First-principles data

Nb₂TiSi₂C₅ (P3m1) by PET-MAD-S 1.6 (machine-learned potential) → volume per atom 12 Å³ per atom
Au₄Cu₂Ni (I4/mmm) by r²SCAN → worst-axis ρ0λ 12.2 ×10⁻¹⁶ Ω m²